| crystal | space group | method | remark | peak forward tunneling current density [log₁₀ of A/cm²] | J$_{tunnel}$ at 0.3 V reverse bias [log₁₀ of A/cm²] |
|---|---|---|---|---|---|
| In2Ge2O7 | Fd-3m | Kwant, on bands from HSE06 with spin-orbit coupling | or less | -6 | -6 |